DFT results

1T-TiSe2 (space group P-3m1); r2SCAN + spin-orbit coupling (remark: The undoped crystal's own electrons and holes change the coefficient by 10 μV/K or more up to 10²⁰ per cm³ at 300 K, up to 10²¹ at 600 K and up to 10²¹ at 900 K, and the second set's often at heavier doping and lower temperature too. Those values, of which some even have their sign reversed, hang on the overlap, and on giving electrons and holes the same relaxation time. r2SCAN can close a real gap. HSE06 gives these bands no gap); intrinsic carrier density at 300 K: 3.8e+20 cm⁻³; intrinsic carrier density at 600 K: 4.7e+20 cm⁻³; intrinsic carrier density at 900 K: 5.9e+20 cm⁻³
orthorhombic Cu1 Ge1 N1 O1 (space group No. 26); r2SCAN + spin-orbit coupling (remark: The undoped crystal's own electrons and holes change the coefficient by 10 μV/K or more up to 10¹⁸ per cm³ at 900 K, and the second set's often at heavier doping and lower temperature too. Those values hang on the gap, and on giving electrons and holes the same relaxation time. r2SCAN usually makes a gap too narrow. HSE06 gives these bands a gap of 2.30 eV); intrinsic carrier density at 600 K: 9.4e+14 cm⁻³; intrinsic carrier density at 900 K: 7.4e+16 cm⁻³